Simulation summary

## La₂CsPS₂ (R3̄m)
r2SCAN+rVV10 results
magnetic moment: 0.00 μB/formula unit